{"compound": "Gd2RhAs2", "space_group": "P63/mmc", "method": "r2SCAN", "volume of the conventional unit cell [Å³]": 224.6, "number of formula units Z": 2}
{"compound": "SrO2", "space_group": "Cmcm", "method": "PET-MAD-S 1.6 (machine-learned potential)", "remark": "doubtful: it relaxed to a cell whose proportions differ from the given one's by over 8%", "conventional cell volume (Z = 4) [Å³]": 205.6, "volume per atom [Å³]": 17.13}
{"compound": "Ti4Fe2As3", "space_group": "Amm2", "method": "r2SCAN", "unit cell volume [Å³]": 263.5, "number of formula units Z": 2, "volume per atom [Å³]": 14.64}
{"compound": "MgHfPd", "space_group": "P4/nmm", "method": "r2SCAN", "unit cell volume [Å³]": 110.6, "number of formula units Z": 2}
{"compound": "TiPd15Sn4", "space_group": "P4/mmm", "method": "r2SCAN", "volume of the conventional unit cell (20 atoms) [Å³]": 315.2, "volume per atom [Å³]": 15.76}
{"compound": "VFeCo4Ga2", "space_group": "P4/mmm", "method": "r2SCAN", "conventional cell volume [Å³]": 93.44, "number of atoms in the cell": 8}
{"compound": "FeCoPt2", "space_group": "Cmmm", "method": "EAM (force field)", "unit-cell volume (Z = 8) [Å³]": 411.1}
{"compound": "Pb2SiSe4", "space_group": "P21/c", "method": "GFN1-xTB (tight binding)", "volume of the unit cell (Z = 4) [Å³]": 710.4}